Calculations on the tellurium vacancy in BaTeS3 [No. 62] (at the allowed chemical potentials that minimize its formation energy) with r²SCAN+rVV10 with HSE06 band edges yield a formation energy with Fermi level at valence band top (charge -4) of 8.85 eV.